First-principles data

ZrMn2PbO6 (#26) was studied in r²SCAN+rVV10, where its mass per unit volume equals 7.43 g/cm^3, its energy relative to competing phases equals 70 meV/atom, its cohesive energy of the solid equals 5.70 eV atom⁻¹ and its density of states at the Fermi level equals 0.14 per eV per atom.